- Cs2Rb2ZnAs2 (space group R-3m): r²SCAN+rVV10 mean on site force constant (Cs) 24 N/m, mean on site force constant (Rb) 22 N/m, mean on site force constant (Zn) 121 N/m, mean on site force constant (As) 81 N/m